{"formula": "HfZrO₄", "sg": "No. 7", "case": "Si_Hf–Ta_Hf pair, ordered alloy", "xc": "r²SCAN", "metastable transition level above valence band (+1/0) [eV]": 4.07, "metastable transition level above valence band (0/-1) [eV]": 3.96}
{"formula": "cubic Y₂O₃", "sg": "No. 206", "case": "Si_Y–Zr_Y pair", "xc": "r²SCAN", "metastable transition level above valence band (+2/+1) [eV]": 3.93, "metastable transition level above valence band (+1/0) [eV]": 3.29}